MgPtPuO6 (P-31c) was studied in r2SCAN, where its E_hull equals 80 meV per atom, its energy of cohesion equals 5.08 eV/atom, its density ρ equals 8.66 g/cm³ and its spin-orbit-corrected formation energy per atom equals -2.048 eV/atom.
Within r2SCAN, Sr(AsF6)2 (Pm-3m) is found to have an E_hull of 93 meV per atom, an energy of cohesion of 3.84 eV/atom and a density ρ of 3.24 g/cm³.
KAgBiF5 (C2/c) was studied in r2SCAN, where its E_hull equals 112 meV per atom, its energy of cohesion equals 3.57 eV/atom, its density ρ equals 5.03 g/cm³ and its spin-orbit-corrected formation energy per atom equals -2.199 eV/atom.
Within r2SCAN, Ag2HgSnF8 (P2/m) is found to have an E_hull of 23 meV per atom, an energy of cohesion of 3.31 eV/atom, a density ρ of 5.87 g/cm³ and a spin-orbit-corrected formation energy per atom of -1.924 eV/atom.